DFT results

I-42d CuBSe2(110) deposited on Fd-3m Y2Ti2O7(110); r2SCAN+rVV10; work of separation per unit area: 0.796 J/m²; smallest cross-interface atomic separation: 1.36 Å; interface dipole barrier: 1.89 eV
In(101) on TaC(110) (rock salt type); r2SCAN+rVV10; interface separation energy: 2.50 J/m²; W_adh (upper limit 2 × metal surface energy): 1.03 J/m²; Young contact angle θ_Y: 0 °; interface distance d_int: 2.25 Å
Pmmn CuTe(001) on P-4m2 Ga2AsP(100) [zincblende (110)]; r2SCAN+rVV10 (remark: this method failed a lab check: work of separation); work of separation per unit area: 0.307 J/m²
Pm-3m YMg(110) deposited on Fm-3m HgPo(110); r2SCAN+rVV10; work of separation per unit area: 2.37 J/m²; smallest cross-interface atomic separation: 2.93 Å
R-3m NaInSe2(01-12) deposited on R3m InSe(0001); r2SCAN+rVV10; work of separation per unit area: 0.196 J/m²; smallest cross-interface atomic separation: 3.53 Å; interface dipole barrier: 0.0516 eV
Fm-3m Al(111) deposited on Pm-3m LaZn(110); r2SCAN+rVV10; work of separation per unit area: 1.97 J/m²; smallest cross-interface atomic separation: 2.57 Å; work function of Al minus that of LaZn: 1.01 eV
Ag(001) on In2O3(11−20) (corundum structure); r2SCAN+rVV10 (remark: this method failed a lab check: a work of adhesion's change between two substrates); interface separation energy: 1.17 J/m²; W_adh (upper limit 2 × metal surface energy): 1.17 J/m²; Young contact angle θ_Y: 95.6 °
Cmcm Gd3NbO7(100) deposited on Pnma Ca2Si(011); r2SCAN+rVV10; work of separation per unit area: 2.39 J/m²; smallest cross-interface atomic separation: 2.13 Å; interface dipole barrier: -0.272 eV
F-43m AlSb(110) on P63/mmc MoTe2(0001), fit 2; r2SCAN+rVV10; work of separation per unit area: 0.222 J/m²; smallest cross-interface atomic separation: 3.70 Å; interface dipole barrier: -0.0352 eV
W(110) on PdCoO2(01−12) (delafossite structure); r2SCAN+rVV10 (remark: this method failed its lab check); interface separation energy: 3.75 J/m²; W_adh (upper limit 2 × metal surface energy): 3.75 J/m²; Young contact angle θ_Y: 92 °
Fm-3m MnO(100) deposited on I-42d AgAlSe2(101); r2SCAN+rVV10; work of separation per unit area: 1.06 J/m²; smallest cross-interface atomic separation: 1.78 Å; interface dipole barrier: -2.01 eV
P213 RuSi(100) on R3m InSe(0001); r2SCAN+rVV10; work of separation per unit area: 0.80 J/m²; smallest cross-interface atomic separation: 2.47 Å; interface dipole barrier: 0.32 eV